| Compound | Symmetry | Theory | Remark | Result |
|---|---|---|---|---|
| cubic TiPbO3 | Pm-3m, cubic | r2SCAN+rVV10 | - | unit cell volume 60.19 Å³; number of atoms in the cell 5 |
| SrAs2O6 | P63/mcm, hexagonal | DFT-r2SCAN | - | unit cell volume (Z = 2) 224.2 Å³ |
| TiHf3C2N2 | R-3m, rhombohedral | DFT-r2SCAN | - | unit cell volume (hexagonal axes) 276.7 Å³; number of formula units Z 3; volume per atom 11.53 Å³ |
| Ti4GaSnN2 | P-6m2 | DFT-r2SCAN | - | unit cell volume 108.6 Å³; number of atoms in the cell 8 |
| Ti8CO | Fm-3m, cubic | LDA+U | - | unit cell volume (40 atoms) 596.9 Å³; volume per atom 14.92 Å³ |
| C8H14Br2N2O2 | P21/c, monoclinic | r2SCAN+rVV10 | - | unit cell volume (56 atoms) 551.0 Å³; volume per atom 9.840 Å³ |
| Zr5S6Te4 | P3m1, trigonal | rev-vdW-DF2 | - | unit cell volume 382.2 Å³; number of formula units Z 1; volume per atom 25.48 Å³ |
| GaInY2O6 | P-6m2, hexagonal | DFT-PBEsol | - | unit cell volume 131.6 Å³; number of atoms in the cell 10; volume per atom 13.16 Å³ |
| YPdP | P63/mmc | DFT-r2SCAN | - | unit cell volume (Z = 2) 112.8 Å³ |
| Cu4RbS3 | P4/mmm, tetragonal | DFT-PBEsol | - | unit cell volume 138.3 Å³; number of formula units Z 1 |
| RhVNb | Imma, orthorhombic | DFT-r2SCAN | - | unit cell volume 181.4 Å³; number of atoms in the cell 12 |
| CaBa3S4 | P4/mmm, tetragonal | SevenNet-l3i5 (machine-learned potential) | - | unit cell volume 251.8 Å³; number of atoms in the cell 8; volume per atom 31.47 Å³ |
| SiC3O8 | C2, monoclinic | DFT (LDA) | - | unit cell volume 199.8 Å³; number of atoms in the cell 24; volume per atom 8.323 Å³ |
| PtAuCaGe2 | I-4m2, tetragonal | DFT-r2SCAN | - | unit cell volume 197.0 Å³; number of atoms in the cell 10 |
| CuPdLaY | F-43m, cubic | r2SCAN+D3(BJ)-ATM | - | unit cell volume (Z = 4) 361.9 Å³; volume per atom 22.62 Å³ |
| Ba3GeO5 | I4/mcm, tetragonal | DFT-r2SCAN | - | unit cell volume (36 atoms) 623.2 Å³ |
| V2TaCrNb2C6 | C2 | DFT-PBEsol | not the ground state | unit cell volume (24 atoms) 237.4 Å³; volume per atom 9.893 Å³ |
| In6Cd3Mg2 | C2/m, monoclinic | MS2 | - | unit cell volume 510.6 Å³; number of formula units Z 2; volume per atom 23.21 Å³ |
| KRbLaYTeS3 | Pm | DFT-HSE06 | - | unit cell volume (8 atoms) 247.8 Å³; volume per atom 30.98 Å³ |
| K2PdTe | Cmcm | r2SCAN+rVV10 | - | unit cell volume 486.6 Å³; number of formula units Z 4 |
| OsThI | P-3m1, trigonal | DFT-r2SCAN | - | unit cell volume 194.1 Å³; number of atoms in the cell 6 |
| Na7O2I3 | I4/mmm, tetragonal | DFT-r2SCAN | - | unit cell volume (24 atoms) 547.2 Å³ |
| GaInSe2 | C2/m, monoclinic | r2SCAN+D3(BJ) | - | unit cell volume 868.8 Å³; number of formula units Z 8 |
| EuAgSeF | P4/nmm | DFT-PBEsol | - | unit cell volume (Z = 2) 150.3 Å³ |
| HfTi2NiSi4 | Pm | DFT-PBEsol | - | unit cell volume 115.1 Å³; number of formula units Z 1 |
| HgMg3B6O13 | Cmc21, orthorhombic | DFT-r2SCAN | - | unit cell volume (Z = 4) 864.8 Å³ |
| Sc5MgSe6 | C2/m, monoclinic | DFT-PBEsol | - | unit cell volume 473.4 Å³; number of atoms in the cell 24 |
| Ni2Ru5FeCo8 | I-42m, tetragonal | SevenNet-l3i5 (machine-learned potential) | - | unit cell volume (Z = 2) 373.5 Å³ |
| orthorhombic Mo2C | - | HSE06+D3 | - | unit cell volume 141.7 Å³; number of atoms in the cell 12 |
| D1a Ni4Mo | - | optB86b-vdW | - | unit cell volume (10 atoms) 114.4 Å³ |
| HfSnS2Se2 | P2/m | r2SCAN+D3(BJ) | - | unit cell volume (6 atoms) 147.1 Å³ |
| Ni4TaNb4Sb3O24 | P-1 | r2SCAN+U | - | unit cell volume 813.6 Å³; number of formula units Z 2 |